HSE06 + spin-orbit coupling predicts that holes in hexagonal Na3Sb (P63/mmc) has a (S²σ/τ)_max at T = 300 K of 7.4 ×10¹⁰ W/(m K² s), a (S²σ/τ)_max at T = 600 K of 22 ×10¹⁰ W/(m K² s) and a (S²σ/τ)_max at T = 900 K of 38 ×10¹⁰ W/(m K² s).
r²SCAN + spin-orbit coupling gives n-type carriers in tetragonal TlCl<sub>2</sub> (I4<sub>1</sub>/a) a (S²σ/τ)_max at T = 300 K of 17 ×10¹⁰ W/(m K² s), a (S²σ/τ)_max at T = 600 K of 25 ×10¹⁰ W/(m K² s) and a (S²σ/τ)_max at T = 900 K of 26 ×10¹⁰ W/(m K² s).
HSE06 + spin-orbit coupling predicts that n-type carriers in monoclinic Sr<sub>2</sub>Bi<sub>2</sub>O<sub>2</sub>Te<sub>3</sub> (C2/m) has a (S²σ/τ)_max at T = 300 K of 25 ×10¹⁰ W/(m K² s) and a (S²σ/τ)_max at T = 600 K of 54 ×10¹⁰ W/(m K² s).
r²SCAN + spin-orbit coupling predicts that n-type carriers in tetragonal Cu<sub>9</sub>SbAs<sub>2</sub>S<sub>12</sub> (I-42m) (remark: The undoped crystal's own electrons and holes change the coefficient by 10 μV/K or more up to 10²⁰ per cm³ at 300 K, up to 10²⁰ at 600 K and up to 10²¹ at 900 K, and the second set's often at heavier doping and lower temperature too. Those values, of which some even have their sign reversed, hang on the overlap, and on giving electrons and holes the same relaxation time. r2SCAN can close a real gap. HSE06 gives these bands a gap of 0.62 eV) has a (S²σ/τ)_max at T = 300 K of 3.1 ×10¹⁰ W/(m K² s), a (S²σ/τ)_max at T = 600 K of 11 ×10¹⁰ W/(m K² s) and a (S²σ/τ)_max at T = 900 K of 17 ×10¹⁰ W/(m K² s).
HSE06 + spin-orbit coupling gives holes in Ca4AsPO (I4mm) a (S²σ/τ)_max at T = 300 K of 7.2 ×10¹⁰ W/(m K² s), a (S²σ/τ)_max at T = 600 K of 24 ×10¹⁰ W/(m K² s) and a (S²σ/τ)_max at T = 900 K of 41 ×10¹⁰ W/(m K² s).
r²SCAN + spin-orbit coupling predicts that n-type carriers in antifluorite Na<sub>2</sub>Te has a (S²σ/τ)_max at T = 300 K of 2.0 ×10¹⁰ W/(m K² s), a (S²σ/τ)_max at T = 600 K of 5.5 ×10¹⁰ W/(m K² s) and a (S²σ/τ)_max at T = 900 K of 10 ×10¹⁰ W/(m K² s).
HSE06 + spin-orbit coupling predicts that electrons in Sn2S3 (P21/m) has a (S²σ/τ)_max at T = 300 K of 12 ×10¹⁰ W/(m K² s), a (S²σ/τ)_max at T = 600 K of 39 ×10¹⁰ W/(m K² s) and a (S²σ/τ)_max at T = 900 K of 65 ×10¹⁰ W/(m K² s).
HSE06 + spin-orbit coupling predicts that electrons in LaRhC2 (P41) has a (S²σ/τ)_max at T = 300 K of 8.7 ×10¹⁰ W/(m K² s), a (S²σ/τ)_max at T = 600 K of 27 ×10¹⁰ W/(m K² s) and a (S²σ/τ)_max at T = 900 K of 47 ×10¹⁰ W/(m K² s).
r²SCAN + spin-orbit coupling predicts that n-type carriers in trigonal LaMgCuP<sub>2</sub> (P3m1) (remark: The undoped crystal's own electrons and holes change the coefficient by 10 μV/K or more up to 10¹⁸ per cm³ at 600 K and up to 10¹⁹ at 900 K, and the second set's often at heavier doping and lower temperature too. Those values hang on the gap, and on giving electrons and holes the same relaxation time. r2SCAN usually makes a gap too narrow. HSE06 gives these bands a gap of 1.03 eV) has a (S²σ/τ)_max at T = 300 K of 14 ×10¹⁰ W/(m K² s), a (S²σ/τ)_max at T = 600 K of 45 ×10¹⁰ W/(m K² s) and a (S²σ/τ)_max at T = 900 K of 77 ×10¹⁰ W/(m K² s).
HSE06 + spin-orbit coupling predicts that p-type carriers in triclinic Ag<sub>2</sub>Mo<sub>2</sub>O<sub>7</sub> has a (S²σ/τ)_max at T = 300 K of 8.1 ×10¹⁰ W/(m K² s), a (S²σ/τ)_max at T = 600 K of 14 ×10¹⁰ W/(m K² s) and a (S²σ/τ)_max at T = 900 K of 17 ×10¹⁰ W/(m K² s).
HSE06 + spin-orbit coupling gives p-type carriers in monoclinic AgGaTeSe (Cc) a (S²σ/τ)_max at T = 300 K of 6.6 ×10¹⁰ W/(m K² s), a (S²σ/τ)_max at T = 600 K of 21 ×10¹⁰ W/(m K² s) and a (S²σ/τ)_max at T = 900 K of 34 ×10¹⁰ W/(m K² s).
HSE06 + spin-orbit coupling predicts that n-type carriers in tetragonal BaZrN<sub>2</sub> (P4/nmm) has a (S²σ/τ)_max at T = 300 K of 6.9 ×10¹⁰ W/(m K² s), a (S²σ/τ)_max at T = 600 K of 13 ×10¹⁰ W/(m K² s) and a (S²σ/τ)_max at T = 900 K of 20 ×10¹⁰ W/(m K² s).